DFT results

compound  space group  method  Pd 4d partial density of states at the Fermi level per eV per Pd atom  B 2p partial density of states at the Fermi level per eV per B atom  P 3p partial density of states at the Fermi level per eV per P atom
Pd<sub>6</sub>BP  R-3  r2SCAN meta-GGA  0.34  0.28  0.73